Calculated properties

| crystal | space group | functional | result |
|---|---|---|---|
| Sc₄PSe₃ | Cmmm, orthorhombic | r²SCAN | electric field gradient Vzz at P -0.27 ×10²¹ V/m²; EFG asymmetry parameter η at the P site 0.88 |
| Y₂O₂ClI | P4mm, tetragonal | HSE12s | calculated E_gap 4.55 eV |